Calculated properties

Task: estimate the PBEsol+DMFT result for TaMnIrAl in F-43m, #216.
Answer: largest local d moment surviving at long times in the paramagnet 0.044 Bohr magnetons and instantaneous d-shell moment (maximum over sites) 1.703 Bohr magnetons

Task: estimate the PBEsol+DMFT result for Ti2MnSe3S3 in Cm, #8.
Answer: largest local d moment surviving at long times in the paramagnet 3.053 Bohr magnetons and instantaneous d-shell moment (maximum over sites) 3.302 Bohr magnetons

Task: estimate the PBEsol+DMFT result for FeScF6 in R-3, #148 (lattice parameters set to FeAuF6 values).
Answer: largest local d moment surviving at long times in the paramagnet 4.808 Bohr magnetons and instantaneous d-shell moment (maximum over sites) 4.825 Bohr magnetons

Q: What does PBEsol+DMFT give for SnVS2Se2 in P-3m1, #164?
A: The largest local d moment surviving at long times in the paramagnet is 0.934 Bohr magnetons, the instantaneous d-shell moment (maximum over sites) is 1.988 Bohr magnetons and the effective mass enhancement is 1.906.